Q: What does optB88-vdW give for PtTaS2Se2 in P2/m (8 GPa)?
A: The average DOS within approximately ±0.2 eV of the Fermi level is 0.569 states/eV per atom.